Simulation summary

Within rev-vdW-DF2, beta-RuP4 is found to have a conventional cell volume (15 atoms) of 235.3 Å³ and a volume per atom of 15.69 Å³. Within PBEsol, cubic RbKTa2O6 in Fm-3m, cubic is found to have a conventional cell volume of 514.8 Å³ and a number of formula units Z of 4. cubic PdSbSe in P2_13, cubic was studied in PBEsol, where its conventional cell volume equals 251.6 Å³ and its number of atoms in the cell equals 12. triclinic Pb2(HF2)(PF6)F2 in P-1, triclinic was studied in r2SCAN+rVV10, where its conventional cell volume equals 178.6 Å³ and its number of atoms in the cell equals 14. ilmenite-type MgTiO3 was studied in PET-MAD-S 1.6 (machine-learned potential), where its conventional cell volume (hexagonal axes) equals 306.7 Å³, its number of formula units Z equals 6 and its volume per atom equals 10.22 Å³. Within r2SCAN, rhombohedral InZrTaN4 in R3m, rhombohedral is found to have a conventional cell volume (hexagonal axes) of 282.9 Å³ and a number of atoms in the cell of 21. hexagonal Na3Ba3Sb2Bi in P-62m, hexagonal was studied in PBEsol, where its conventional cell volume (Z = 1) equals 312.1 Å³. CdTe in P63/mmc was studied in PBEsol, where its conventional cell volume (Z = 2) equals 109.7 Å³. Ce3SnO8 in Pm-3m was studied in MACE-MPA-0 (machine-learned potential), where its conventional cell volume (Z = 1) equals 157.1 Å³. NpAl2 in Fd-3m was studied in r2SCAN, where its conventional cell volume (Z = 8) equals 491.6 Å³. rhombohedral Mg2HfTiO6 in R3, rhombohedral was studied in r2SCANh, where its conventional cell volume (hexagonal axes) equals 321.3 Å³ and its number of formula units Z equals 3. Within HSE06, orthorhombic InGa4As2Sb3 in Imm2, orthorhombic is found to have a conventional cell volume of 551.1 Å³ and a number of atoms in the cell of 20. Within r2SCAN, CoNiAl2 in P4/mmm (remark: doubtful) is found to have a conventional cell volume (Z = 1) of 46.41 Å³ and a volume per atom of 11.60 Å³. Within r2SCAN, trigonal TbDyO2Se in P3m1, trigonal is found to have a conventional cell volume (Z = 1) of 86.75 Å³. Within r2SCAN, B20 RhGe in P2_13, cubic is found to have a conventional cell volume of 118.3 Å³ and a number of formula units Z of 4. monoclinic HfNb4Si2Sb in C2/m, monoclinic was studied in r2SCAN, where its conventional cell volume equals 556.8 Å³, its number of atoms in the cell equals 32 and its volume per atom equals 17.40 Å³. rhombohedral Y2GeS in R-3m, rhombohedral was studied in r2SCAN, where its conventional cell volume (hexagonal axes) equals 283.4 Å³ and its number of atoms in the cell equals 12. Within r2SCAN, Fe7Ge in I4/mmm is found to have a conventional cell volume (16 atoms) of 193.9 Å³ and a volume per atom of 12.12 Å³. cubic LaPtSb in F-43m, cubic was studied in optB88-vdW, where its conventional cell volume equals 330.4 Å³, its number of formula units Z equals 4 and its volume per atom equals 27.54 Å³. hexagonal CeRu3Ga2 in P6/mmm, hexagonal was studied in r2SCAN, where its conventional cell volume equals 103.6 Å³ and its number of atoms in the cell equals 6. A15 W3Si was studied in r2SCAN-L, where its conventional cell volume equals 120.0 Å³, its number of atoms in the cell equals 8 and its volume per atom equals 15.00 Å³. LiInAsCl in R3m was studied in MACE-MPA-0 (machine-learned potential), where its conventional cell volume (hexagonal axes, 12 atoms) equals 320.5 Å³. Ti2Ga in P63/mmc was studied in BEEF-vdW, where its conventional cell volume (Z = 2) equals 97.32 Å³. Within PBEsol, rhombohedral BeMg4S4Te in R3m, rhombohedral is found to have a conventional cell volume (hexagonal axes, 30 atoms) of 680.4 Å³.